Calculated properties

At the r2SCAN meta-GGA level, Sc16O15(0001) (space group R-3m) (terminated by a half-occupied layer of O over 4 Sc) shows an E_surf of 1.32 J m⁻².

At the r2SCAN+rVV10 level, Sc2Rh4ZnSn (space group R-3m) shows a formation energy from the elements of -0.93 eV/atom.